Calculated properties

[GGA-PBEsol] rhombohedral Al2C3Hf5 [R-3m]: formation energy = -0.79 eV/atom
[r²SCAN+rVV10] Ti2AlC(0001)/RhTe(10-10) junction: separation work = 3.59 J m-2, shortest distance across the interface = 2.52 Å, ΔΦ (film relative to the substrate) = -0.00760 eV